First-principles data

At the r2SCAN level, Cu2Ge2AsP3 (space group C2) shows a shear modulus of 25.6 GPa, a Young's modulus (Y) of 70.1 GPa, a Poisson's ratio σ of 0.37, a ρ of 4.76 g/cm3, a bulk modulus B of 87.1 GPa and a universal elastic anisotropy index of 1.6. According to r2SCAN+rVV10, cubic Rb2NbCl6 (space group No. 225) (remark: elastically unstable) has a single-crystal elastic constant C11 of 12.5 GPa, a single-crystal elastic constant C12 of 21.5 GPa and a single-crystal elastic constant C44 of 10.0 GPa. At the r2SCAN+rVV10 level, monoclinic AlTaS4 (space group No. 10) shows a hole DOS mass m_dh of 0.86 m_e, an effective DOS N_v (T = 300 K) of 2e+19 cm^-3 and a VB1–VB2 splitting of 0.10 eV. At the PBEsol level, a slab cut parallel to the (10-10) plane of ScPd2Sn (about 12 Å thick (on the ordered crystal's own axes), with Ni for the outermost Pd) shows a workfunction of 3.80 eV.